Ca2Mn(PO4)2·2H2O (space group P-1), at 600 K; r2SCAN+U; median free path ℓ of the phonons that carry heat 5.2 nm; median speed of heat-carrying phonons 3.3 km s⁻¹; median τ of heat-carrying phonons 1.5 ps